Simulation summary

Na3AsS3 [No. 161] by PBEsol -> unit-cell volume (hexagonal axes, 42 atoms) 909.4 Å³